Simulation summary

[DFT-r2SCAN] In2O2Ti in C2/m: volume = 18 Å³ per atom
[DFT-r2SCAN] CuC2N3 in Pnma, -2% biaxial strain in the (001) plane: volume = 13 Å³ per atom
[HISS+SOC] As2LaNi in P4/nmm, +1% biaxial strain in the (001) plane: volume = 21 Å³ per atom
[DFT-PBEsol] Ge2HfNiPd2 in P-4m2: volume = 16 Å³ per atom